DFT results

[HSE06] C1 Ge1 Nb1 Zr1 (P-3m1): volume of the unit cell = 121.6 Å³, number of atoms in the cell = 8
[HSE06] Hg1 Mg14 O16 Zn1 (P4/mmm): unit cell volume = 311.4 Å³, number of formula units Z = 1, volume per atom = 9.730 Å³
[GGA-PBEsol] Al1 B2 Ga1 Ta2 (Pm) (remark: doubtful: it relaxed to a cell whose proportions differ from the given one's by over 8%): cell volume V = 74.03 Å³, number of formula units Z = 1
[r²SCAN] Bi1 Cd1 O6 Sr2 (P2_1/c): unit cell volume = 292.0 Å³, number of formula units Z = 2
[PET-OMat-S (machine-learned potential)] Cu1 Sb1 (P2_1/m): volume of the unit cell (Z = 2) = 76.20 Å³
[r²SCAN+D4] Bi1 I1 O6 Th1 (Pca2_1): volume of the conventional unit cell (Z = 8) = 1056 Å³
[r²SCAN] Be2 S3 Zn1 (P3_1): unit-cell volume = 576.4 Å³, number of formula units Z = 6, volume per atom = 16.01 Å³
[HSE06] mullite-type Bi2Ga4O9: unit-cell volume (Z = 2) = 393.3 Å³, volume per atom = 13.11 Å³
[MACE-MPA-0 (machine-learned potential)] Co1 Ni1 Pd1 Si6 (P3m1): unit cell volume = 127.7 Å³, number of formula units Z = 1, volume per atom = 14.19 Å³
[GGA-PBE] Fe4 Sb8 Tb1 (I4/mmm): volume of the conventional unit cell = 576.2 Å³, number of atoms in the cell = 26, volume per atom = 22.16 Å³
[BEEF-vdW] Cu4 Mn1 S5 (I-4): volume of the unit cell = 364.4 Å³, number of formula units Z = 2, volume per atom = 18.22 Å³
[Hartree-Fock] Cu2AlBSe4 (I-4) (remark: doubtful: it relaxed to a cell whose proportions differ from the given one's by over 8%): unit cell volume (Z = 2) = 348.7 Å³
[r²SCAN] As1 Nb1 Zr1 (P4/nmm): unit cell volume = 110.4 Å³, number of atoms in the cell = 6
[HSE06] Zr2N (I41/amd): conventional cell volume = 194.6 Å³, number of formula units Z = 4
[r²SCANh] CdCl2-type nickel diiodide: unit cell volume (hexagonal axes, Z = 3) = 283.2 Å³
[rVV10] Bi1 Ge1 S4 Sb1 (R3m): cell volume V (hexagonal axes) = 517.4 Å³, number of formula units Z = 3, volume per atom = 24.64 Å³